Calculated properties

With r²SCAN+SOC, we obtain for In5As4Sb (space group I-4, tetragonal) a unit cell volume (20 atoms) of 594.7 Å³.
With r2SCAN meta-GGA, we obtain for Li10CuO4(O2)2 (space group P1, triclinic) a unit cell volume of 165.5 Å³, a number of formula units Z of 1 and a volume per atom of 8.710 Å³.
Calculations on the calcium manganese carbide CaMnC (space group P42/mmc, tetragonal) with r2SCAN meta-GGA yield a volume of the conventional unit cell (6 atoms) of 104.0 Å³.
Calculations on GeSi5N8 (space group Pm) with PET-OMAD-S (machine-learned potential) yield a volume of the conventional unit cell of 151.0 Å³ and a number of atoms in the cell of 14.
With DFT (PBEsol), we obtain for Cd2Zn2SSe3 (space group Pm) a unit cell volume (8 atoms) of 195.2 Å³.
With r²SCAN+D3(BJ), we obtain for HfTi2Te5Se (space group Cc, monoclinic) a cell volume of 990.3 Å³, a number of formula units Z of 4 and a volume per atom of 27.51 Å³.
With r2SCAN meta-GGA, we obtain for the silver copper iron fluoride AgCuFeF6 (space group C2, monoclinic) a cell volume of 245.9 Å³ and a number of formula units Z of 2.
With PBE+D3(BJ), we obtain for cadmium(II) fluoride (CdF2) (space group P42/mnm, tetragonal) (remark: doubtful) a unit cell volume (6 atoms) of 94.08 Å³ and a volume per atom of 15.68 Å³.
Calculations on intermetallic Sc3Zn2Ga (space group P4/mmm, tetragonal) with SevenNet-0 (machine-learned potential) yield a unit cell volume of 114.1 Å³, a number of atoms in the cell of 6 and a volume per atom of 19.02 Å³.
With r²SCAN+U, we obtain for the barium nickel indium oxide BaNiInO4 (space group P3, trigonal) a cell volume (Z = 3) of 271.9 Å³.
Calculations on the titanium tungsten boride TiWB2 (space group Amm2, orthorhombic) with r2SCAN meta-GGA yield a unit cell volume (8 atoms) of 81.92 Å³ and a volume per atom of 10.24 Å³.
With PBEsol+D3, we obtain for La2B4O8BrCl (space group P1) a volume of the unit cell of 211.9 Å³ and a number of formula units Z of 1.